Simulation summary

## caesium auride oxide in P6<sub>3</sub>/mmc
r²SCAN+rVV10 results
C<sub>11</sub>: 29.1 GPa
C<sub>12</sub>: 9.8 GPa
C<sub>13</sub>: 5.2 GPa
C<sub>33</sub>: 31.3 GPa
C<sub>44</sub>: 1.3 GPa

## antifluorite diberyllium carbide
rVV10 results
effective isotropic shear modulus μ: 226 GPa
polycrystalline elastic modulus E: 492 GPa
polycrystalline Poisson's ratio ν: 0.0887
elastic constant C<sub>11</sub>: 566 GPa
elastic constant C<sub>12</sub>: 16.0 GPa
elastic constant C<sub>13</sub>: 16.0 GPa
lab value: Young's modulus 314.4 GPa (CaF2 type), Poisson's ratio 0.1